## Mg2Zn2Si5P7 in P2
r2SCAN results
theoretical band-gap energy: 0.38 eV

## H2NiO4Sn in Fdd2
r2SCAN+U results
theoretical band-gap energy: 2.73 eV

## AgMnP2S6 in C2
HSE06 results
theoretical band-gap energy: 0.46 eV

## BaGe3Mg4 in P4/mmm
r2SCAN results
theoretical band-gap energy: 0.00 eV

## antifluorite dipotassium telluride
GW (G0W0@PBE) results
theoretical band-gap energy: 3.74 eV

## ordered Ba0.75Sr0.25Cl2 in Pm-3m
HSE06@PBE results
theoretical band-gap energy: 6.42 eV

## scandium diboride (ScB2) in I4_1/amd
r2SCAN results
theoretical band-gap energy: 0.00 eV
lab value: ScB2 (P6/mmm): band gap 0 eV (a metal, no gap)

## H9Mn2OsRb3 in R-3m
r2SCAN+rVV10 results
theoretical band-gap energy: 1.84 eV